According to MACE-MPA-0 (machine-learned potential), a neutral vacant Cu site (next to 4 Al and 8 Cu) in AlCu3 (#47) (32-atom host supercell, Al-rich regime) has an E_form of 0.73 eV.

At the PBEsol level, a neutral vacant Si site (site 3 of 7) in W4VGe3Si7 (#8) (30-atom cell, chemical potentials of the pure elements) shows an E_form of 2.72 eV.

According to r2SCAN, a neutral K vacancy (site 1 of 2) in K3TaNb2O9 (Amm2) (30-atom cell, from the pure elements) (remark: doubtful: it includes the strain energy of another functional's geometry) has an E_form of 5.04 eV.

According to PBE, a neutral vacant Al site (site 3 of 5) in Al5NbTi2 (#25) (-3% equibiaxial strain parallel to (100) ({100} of the underlying tetragonal lattice), 32-atom simulation cell, pure elements as reservoirs) has an E_form of 1.59 eV.